crystal; space group; functional; result
Na6ZnGa2 intermetallic; C2/m, monoclinic; PBE; cell volume (Z = 2) 486.1 Å³
NdPt2In7 intermetallic; I4/mmm, tetragonal; r2SCAN+rVV10; "cell volume 460.2 Å³; number of formula units Z 2"
PtS2Se2Sn; P2/m, monoclinic; PBE+D3(BJ); cell volume (Z = 1) 129.0 Å³
cubic perovskite GeO3Pb; -; LDA; cell volume (5 atoms) 55.22 Å³
In2S2Te; Immm; TM; "cell volume 265.1 Å³; number of atoms in the cell 10; volume per atom 26.51 Å³"
La2MnZnN (lanthanum manganese zinc nitride); P4/mmm, tetragonal; AM05; "cell volume 100.3 Å³; number of formula units Z 1; volume per atom 20.06 Å³"
FSeY; Pnma, orthorhombic; PBEsol; cell volume (Z = 4) 256.7 Å³
TaRh2; Pnma; r²SCAN; cell volume (Z = 4) 181.3 Å³